Calculated properties

| crystal | space group | method | result |
|---|---|---|---|
| Ca2Al(OH)6I·2H2O | P1 | r2SCAN+rVV10 | per-atom electron population of the occupied I(5p) states 5.6; mean energy of the filled iodine 5p states measured from the valence band edge -0.24 eV |
| Au6Zn2Ga | C2/m | r2SCAN meta-GGA | per-atom electron population of the occupied Au(5d) states 9.7; E_F-referenced center of mass of the occupied Au 5d partial DOS -4.88 eV; per-atom electron population of the occupied Zn(3d) states 10; E_F-referenced center of mass of the occupied Zn 3d partial DOS -7.85 eV; per-atom electron population of the occupied Ga(4s) states 1.5; E_F-referenced center of mass of the occupied Ga 4s partial DOS -7.00 eV |
| Sc8MgAg2 | C2/m | r2SCAN meta-GGA | per-atom electron population of the occupied Sc(3d) states 1.9; E_F-referenced center of mass of the occupied Sc 3d partial DOS -0.94 eV; per-atom electron population of the occupied Ag(4d) states 9.7; E_F-referenced center of mass of the occupied Ag 4d partial DOS -5.29 eV |
| UOICl | R3m | r2SCAN+rVV10 | per-atom electron population of the occupied U(6d) states 1.6; mean energy of the filled uranium 6d states measured from the valence band edge -4.49 eV; per-atom electron population of the occupied U(5f) states 2.8; mean energy of the filled uranium 5f states measured from the valence band edge -1.04 eV; per-atom electron population of the occupied O(2p) states 4.6; mean energy of the filled oxygen 2p states measured from the valence band edge -4.41 eV |
| GdHfN2 | R-3m | r2SCAN meta-GGA | per-atom electron population of the occupied N(2p) states 4.1; E_F-referenced center of mass of the occupied N 2p partial DOS -4.51 eV |
| Mg2ZnRuO6 | R3 | r2SCAN meta-GGA | per-atom electron population of the occupied Zn(3d) states 9.9; E_F-referenced center of mass of the occupied Zn 3d partial DOS -5.08 eV; per-atom electron population of the occupied Ru(4d) states 5.4; E_F-referenced center of mass of the occupied Ru 4d partial DOS -4.79 eV; per-atom electron population of the occupied O(2p) states 5.1; E_F-referenced center of mass of the occupied O 2p partial DOS -3.05 eV |
| NaCuPd2F8 | C2/m | r2SCAN+U | per-atom electron population of the occupied Cu(3d) states 9.1; mean energy of the filled copper 3d states measured from the valence band edge -4.30 eV; per-atom electron population of the occupied Pd(4d) states 8.1; mean energy of the filled palladium 4d states measured from the valence band edge -2.34 eV; per-atom electron population of the occupied F(2p) states 5.6; mean energy of the filled fluorine 2p states measured from the valence band edge -4.42 eV |
| Cs2RbAlH6 | Fm-3m | r2SCAN meta-GGA | per-atom electron population of the occupied H(1s) states 1.4; mean energy of the filled hydrogen 1s states measured from the valence band edge -1.50 eV |
| SrPd2In2 | Pnma | r2SCAN meta-GGA | per-atom electron population of the occupied Pd(4d) states 9.4; E_F-referenced center of mass of the occupied Pd 4d partial DOS -2.97 eV; per-atom electron population of the occupied In(5s) states 1.3; E_F-referenced center of mass of the occupied In 5s partial DOS -5.59 eV; per-atom electron population of the occupied In(5p) states 2.2; E_F-referenced center of mass of the occupied In 5p partial DOS -2.53 eV |
| C6H18CaN2O7 | C2/c | r2SCAN+rVV10 | per-atom electron population of the occupied H(1s) states 0.5; mean energy of the filled hydrogen 1s states measured from the valence band edge -5.20 eV |
| Mo2O5 | Pmmn | r2SCAN+U+rVV10 | per-atom electron population of the occupied Mo(4d) states 3.5; mean energy of the filled molybdenum 4d states measured from the valence band edge -4.86 eV; per-atom electron population of the occupied O(2p) states 4.8; mean energy of the filled oxygen 2p states measured from the valence band edge -4.35 eV |
| Sr8NiIn2 | C2/m | r2SCAN meta-GGA | per-atom electron population of the occupied Ni(3d) states 9.3; E_F-referenced center of mass of the occupied Ni 3d partial DOS -1.30 eV; per-atom electron population of the occupied In(5s) states 1.7; E_F-referenced center of mass of the occupied In 5s partial DOS -5.14 eV; per-atom electron population of the occupied In(5p) states 3.4; E_F-referenced center of mass of the occupied In 5p partial DOS -0.96 eV |
| CsGeAsTe3 | P21/m | r2SCAN+rVV10 | per-atom electron population of the occupied As(4s) states 2.0; mean energy of the filled arsenic 4s states measured from the valence band edge -10.34 eV; per-atom electron population of the occupied As(4p) states 2.9; mean energy of the filled arsenic 4p states measured from the valence band edge -4.19 eV; per-atom electron population of the occupied Te(5s) states 1.8; mean energy of the filled tellurium 5s states measured from the valence band edge -10.82 eV |
| La16Al13 | P-62m | r2SCAN meta-GGA | per-atom electron population of the occupied La(5d) states 2.2; E_F-referenced center of mass of the occupied La 5d partial DOS -1.49 eV; per-atom electron population of the occupied La(4f) states 0.1; E_F-referenced center of mass of the occupied La 4f partial DOS -0.98 eV; per-atom electron population of the occupied Al(3p) states 2.1; E_F-referenced center of mass of the occupied Al 3p partial DOS -1.76 eV |
| Hf2MoIr | P4/mmm | r2SCAN meta-GGA | per-atom electron population of the occupied Hf(5d) states 3.0; E_F-referenced center of mass of the occupied Hf 5d partial DOS -2.40 eV; per-atom electron population of the occupied Mo(4d) states 5.4; E_F-referenced center of mass of the occupied Mo 4d partial DOS -1.57 eV; per-atom electron population of the occupied Ir(5d) states 8.0; E_F-referenced center of mass of the occupied Ir 5d partial DOS -3.26 eV |
| BaAu3Sn | P4/nmm | r2SCAN meta-GGA | per-atom electron population of the occupied Ba(5p) states 6.0; E_F-referenced center of mass of the occupied Ba 5p partial DOS -14.00 eV; per-atom electron population of the occupied Au(5d) states 9.8; E_F-referenced center of mass of the occupied Au 5d partial DOS -4.56 eV; per-atom electron population of the occupied Sn(5s) states 1.6; E_F-referenced center of mass of the occupied Sn 5s partial DOS -7.92 eV |
| Ni5SbSe2 | I4/mmm | r2SCAN+rVV10 | per-atom electron population of the occupied Se(4p) states 4.5; E_F-referenced center of mass of the occupied Se 4p partial DOS -4.21 eV |
| Ni14RhAu | Amm2 | r2SCAN meta-GGA | per-atom electron population of the occupied Ni(3d) states 8.8; E_F-referenced center of mass of the occupied Ni 3d partial DOS -2.25 eV; per-atom electron population of the occupied Rh(4d) states 8.4; E_F-referenced center of mass of the occupied Rh 4d partial DOS -2.98 eV; per-atom electron population of the occupied Au(5d) states 9.6; E_F-referenced center of mass of the occupied Au 5d partial DOS -5.86 eV |
| PdPtTe3 | R-3m | r2SCAN+rVV10 | per-atom electron population of the occupied Te(5p) states 4.1; E_F-referenced center of mass of the occupied Te 5p partial DOS -3.67 eV |
| CsCu2TcBr8 | C2/m | r2SCAN+U+rVV10 | per-atom electron population of the occupied Cs(5p) states 6.0; mean energy of the filled cesium 5p states measured from the valence band edge -7.37 eV; per-atom electron population of the occupied Cu(3d) states 9.8; mean energy of the filled copper 3d states measured from the valence band edge -1.67 eV; per-atom electron population of the occupied Tc(4d) states 5.4; mean energy of the filled technetium 4d states measured from the valence band edge -3.02 eV |
| In2BiTe | R-3m | r2SCAN+rVV10 | per-atom electron population of the occupied In(5s) states 1.4; E_F-referenced center of mass of the occupied In 5s partial DOS -5.00 eV; per-atom electron population of the occupied In(5p) states 1.6; per-atom electron population of the occupied Bi(6s) states 1.7; E_F-referenced center of mass of the occupied Bi 6s partial DOS -10.77 eV; per-atom electron population of the occupied Bi(6p) states 3.3 |
| Cu3Au8Al2 | C2/m | r2SCAN meta-GGA | per-atom electron population of the occupied Cu(3d) states 9.8; E_F-referenced center of mass of the occupied Cu 3d partial DOS -2.64 eV; per-atom electron population of the occupied Au(5d) states 9.7; E_F-referenced center of mass of the occupied Au 5d partial DOS -4.64 eV; per-atom electron population of the occupied Al(3p) states 2.5; E_F-referenced center of mass of the occupied Al 3p partial DOS -4.11 eV |
| Ca2Ni4RhGe3 | P-4m2 | r2SCAN meta-GGA | per-atom electron population of the occupied Ni(3d) states 8.9; E_F-referenced center of mass of the occupied Ni 3d partial DOS -2.10 eV; per-atom electron population of the occupied Rh(4d) states 8.5; E_F-referenced center of mass of the occupied Rh 4d partial DOS -2.64 eV; per-atom electron population of the occupied Ge(4s) states 1.6; E_F-referenced center of mass of the occupied Ge 4s partial DOS -9.21 eV |
| RbAgBiBr6 | C2 | r2SCAN+rVV10 | per-atom electron population of the occupied Bi(6p) states 2.0; per-atom electron population of the occupied Br(4p) states 5.4; mean energy of the filled bromine 4p states measured from the valence band edge -1.66 eV |